crystal  symmetry  theory  remark  result
TaSi3/amorphous HfO2 stack  -  r²SCAN with HSE06 band edges  a learned potential made the glass; doubtful  hole injection barrier 3.885 eV
Al12Ni6Ba  R-3m  DFT-r2SCAN  -  avg. Bader charge (Ba) 1.18 e; avg. Bader charge (Ni) -3.10 e; avg. Bader charge (Al) 1.45 e
NaCa2InCl8  P2/m  r²SCAN+rVV10  -  electric field gradient (EFG) V_zz at sodium nuclei -0.65 ×10²¹ V/m²; EFG asymmetry (Na) 0.98; abs(C_Q) for Na 1.64 MHz; highest pure quadrupole resonance frequency of sodium 0.944 MHz; electric field gradient (EFG) V_zz at calcium nuclei -0.97 ×10²¹ V/m²; EFG asymmetry (Ca) 0.99
VZr6Sb2  P-62m  DFT-r2SCAN  -  N(E_F) with SOC 0.76 per eV per atom
Al2FeCa2Si4BO16  P-1  r²SCAN+U  -  ΔE_f -3.06 eV per atom
Ga4Pt3PdBa2  P-4m2  DFT-r2SCAN  -  electric field gradient (EFG) V_zz at barium nuclei 1.83 ×10²¹ V/m²; abs(C_Q) for Ba 10.4 MHz; highest pure quadrupole resonance frequency of barium 5.26 MHz; electric field gradient (EFG) V_zz at palladium nuclei 11.1 ×10²¹ V/m²; EFG asymmetry (Pd) 0.00
Pd8Ni4Y  I4/mmm  DFT-r2SCAN  -  V/N 14.7 Å³ per atom
ZnPt6Ni  P4/mmm  r²SCAN with spin–orbit coupling  -  orbital magnetic moment of nickel with spins along c 0.036 μB; m_L(Ni) with spins along the a direction 0.038 μB
GeV3O9  Cc  r²SCAN+U  -  ΔE_f -2.19 eV per atom
NiPd5  P4/mmm  SevenNet-0 (machine-learned potential)  -  ΔE_f 0.01 eV per atom
AlCu3Ca4  Pmm2  DFT-r2SCAN  -  hyperbolic bandwidth 0.00 eV; average interband ε₂ between 800 and 2500 nm 31
InMn2Sc6  Immm  DFT-r2SCAN  -  maximum spin moment within an atomic sphere 3.32 μB